compound & symmetry & theory & result & measured \\
\hline
monoclinic NaNb$_{10}$O$_{18}$ & P2$_1$/c & DFT-r2SCAN & E$_{hull}$ 9 meV per atom; cohesive energy E$_c$ 6.70 eV per atom; density 5.82 g/cm³ & - \\
monoclinic K$_3$Sn(CO$_3$)(PO$_4$) & P2$_1$/m & DFT-r2SCAN & E$_{hull}$ 48 meV per atom; cohesive energy E$_c$ 4.87 eV per atom; density 3.03 g/cm³; ΔE$_f$ with SOC -2.047 eV per atom & - \\
tetragonal PbSnF$_4$ & - & r²SCAN+rVV10 & E$_{hull}$ 0.0 meV per atom; cohesive energy E$_c$ 4.21 eV per atom; density 7.12 g/cm³; ΔE$_f$ with SOC -2.458 eV per atom & density 6.57 g/cm³ (tetragonal, X-ray density) \\
triclinic C$_{38}$H$_{34}$N$_6$O$_2$ & P-1 & r²SCAN+rVV10 & E$_{hull}$ 233 meV per atom; cohesive energy E$_c$ 5.09 eV per atom; density 1.31 g/cm³ & - \\
monoclinic Mg$_4$GeSe$_6$ & Cc & r²SCAN+rVV10 & E$_{hull}$ 49 meV per atom; cohesive energy E$_c$ 3.62 eV per atom; density 3.87 g/cm³ & - \\
triclinic RbInAs$_2$O$_7$ & P-1 & DFT-r2SCAN & E$_{hull}$ 0.0 meV per atom; cohesive energy E$_c$ 4.28 eV per atom; density 4.42 g/cm³ & density 4.47 g/cm³ (triclinic, single crystal, calculated from unit cell, X-ray) \\
RbK2LaCl6 & R3 & r²SCAN+rVV10 & E$_{hull}$ 71 meV per atom; cohesive energy E$_c$ 3.96 eV per atom; density 2.45 g/cm³ & - \\
HgCd4F10 & R-3m & DFT-r2SCAN & E$_{hull}$ 2 meV per atom; cohesive energy E$_c$ 3.22 eV per atom; density 7.01 g/cm³; ΔE$_f$ with SOC -2.310 eV per atom & - \\